Calculated properties

MnPd4Ag [C2/m]
functional: r²SCAN
net magnetization: 0.0 μB/atom

rhombohedral CoYF6 [No. 148]
functional: HSE
net magnetization: 0.5 μB/atom

monoclinic CoZnCa3O6 [No. 15]
functional: r²SCAN+U
net magnetization: 0.0 μB/atom

CoIr, (010) slab, ~8 Å slab cut parallel to {0001} of the hexagonal parent structure, with Pt occupying the outermost Co sites
functional: GGA-PBEsol
net magnetization: 0.4 μB/atom

triclinic V2MnTl3KTeO12 [No. 1]
functional: r²SCAN+rVV10
net magnetization: 0.0 μB/atom

CaFeOSe [Cmc21]
functional: r²SCAN
net magnetization: 0.0 μB/atom

tetragonal ZrMg2O4 [No. 115]
functional: r²SCAN
net magnetization: 0.0 μB/atom

rhombohedral NaO8 [No. 166]
functional: r²SCAN
net magnetization: 0.3 μB/atom